Calculated properties

Crystal & Space group & Functional & Remark & Result \\
\hline
ZrAgKSeS2 & P21/m & r2SCAN & - & net moment 0.00 μB/formula unit \\
AlBe2KO4 & P-3m1 & r2SCAN & - & total spin moment per formula unit 0.00 μB \\
Au2Ni9O13 & Pm & r2SCAN & the magnetic order is undecided & net magnetic moment 0.62 μB per formula unit \\
CoGdGe3 & Fmm2 & HSE06 & another spin order may be lower & magnetic moment 6.92 μB/formula unit \\
GaTlSe2 & I4/mcm & r2SCAN+rVV10 & - & magnetic moment 0.00 μB/formula unit \\
Ir2Ni & Immm & r2SCAN & - & total spin moment per formula unit 0.00 μB \\
Np2LaRb3O9 & P-3m1 & r2SCAN+U & - & magnetic moment 0.00 μB/formula unit \\
Nb2NS2 & P63/mmc & r2SCAN+rVV10 & - & net magnetic moment 0.69 μB/formula unit \\
Ti6NiN4 & I4/mmm & r2SCAN & - & magnetic moment 0.00 μB per formula unit \\
SiClF3 & P21 & r2SCAN+rVV10 & - & net moment m per formula unit 0.00 μB \\
ZrZnCe2O6 & Fm-3m & PBE & another spin order may be lower & total magnetic moment 2.0 μB/formula unit \\
Pd2PtAg & R-3m & r2SCAN & - & total spin moment 0.00 μB/formula unit \\